DFT results

compound	space group	theory	result
CsNa3TiS4	P-43m	r2SCANh	computed Eg (direct) 3.93 eV; density 2.07 g/cm3; energy relative to competing phases 19 meV per atom
Au4Ba3F2Se4	Fmmm	hybrid DFT (HSE06)	computed Eg (direct) 1.75 eV
RbMoO3F	P21	hybrid DFT (HSE06)	computed Eg (direct) 4.57 eV
Sr2Be3O5	P321	hybrid DFT (HSE06)	computed Eg (direct) 5.00 eV